RPBE predicts that the (111) surface plane of L12 Pd3Ti has an adsorption energy of O by RPBE of -0.39 eV, an adsorption energy of OH by RPBE of -0.84 eV and an adsorption energy of O less that of OH by RPBE of 0.45 eV.